Calculated properties

- Ag2V3SbS6 (Amm2): r²SCAN density of states at the Fermi energy 0.55 per eV per atom
- CuNi14Ge (Amm2): r²SCAN density of states at the Fermi energy 1.05 per eV per atom